compound & space group & theory & result \\
\hline
NaCaCeCl$_{6}$ & P-31c, no. 163 & hybrid DFT (HSE06) & calculated band gap E$_{g}$ 4.85 eV \\
SrCa$_{2}$Sn$_{9}$ & P4/mmm, no. 123 & DFT (r2SCAN) & principal EFG component V$_{zz}$ at the Sr site 0.75 ×10²¹ V/m²; η$_{Q}$(Sr) 0.00; unsigned quadrupole coupling constant (QCC) of Sr 5.54 MHz; highest Sr NQR frequency 0.923 MHz; principal EFG component V$_{zz}$ at the Ca site -0.17 ×10²¹ V/m²; η$_{Q}$(Ca) 0.00 \\